DFT results

Crystal  Space group  Case  Functional  Remark  Result
Bi14WO24  P1  -  DFT-r2SCAN  -  energy offset between the first and second valence bands 0.01 eV
P63/mmc La(0001) on Cmcm CaSO4(001)  -  -  r²SCAN+rVV10 with HSE06 band edges  this method failed a lab check: a barrier's change between two metals on one substrate  φBn 2.05 eV; φBp 6.17 eV
AlIrV2  F-43m, cubic  -  DFT-r2SCAN  -  L* (CIELAB colour) 79; a* value -3; b* -4; CIELAB chroma C* 5
Cs2I6W  Fm-3m, cubic  -  r²SCAN+U+rVV10  -  conduction-band density-of-states effective mass 2.4 mₑ; effective density of states for electrons at T = 300 K 9.1e+19 per cm³; energy of the next same-spin conduction band above the lowest conduction band 1.14 eV; mh 1.1 mₑ; valence-band density-of-states effective mass 2.8 mₑ; effective density of states for holes at T = 300 K 1.1e+20 per cm³
SmPd5Zn2  I4/mmm  -  phonons alone in r²SCAN, at 300 K  -  electron mean free path λ at 300 K (r2SCAN) 14.6 nm
FeNi2  P-3m1, trigonal  neutral iron vacancy, 27-atom host supercell, Fe-rich regime  DFT-r2SCAN  -  ΔEf 1.54 eV
P2S6Ti  R3, rhombohedral  -  r²SCAN+rVV10  -  mean net atomic charge of Ti from Bader analysis 1.86 e; mean net atomic charge of P from Bader analysis 1.27 e; mean net atomic charge of S from Bader analysis -0.73 e
cuprite Cu2O  -  hydrogen–zinc complex (H_i–Zn_Cu)  DFT-r2SCAN  -  E(2+/+) - E_VBM -0.52 eV; E(+/0) - E_VBM 0.02 eV; acceptor ionization energy (0/−) 1.05 eV